Computed values

1. intermetallic VAu$_4$ (space group I4/mmm, #139): MACE-MPA-0 (machine-learned potential) unit cell volume 171.5 Å³, number of formula units Z 2
2. AgCu2Al2In2 (space group Amm2): DFT-PBEsol unit cell volume 477.2 Å³, number of atoms in the cell 28
3. Hf$_2$PdSi$_2$ (hafnium palladium silicide) (space group Immm, #71): HISS unit cell volume 164.0 Å³, number of formula units Z 2, volume per atom 16.40 Å³
4. Ga2AlAs3 (space group Cmc21): DFT-HSE06 unit cell volume 548.2 Å³, number of atoms in the cell 24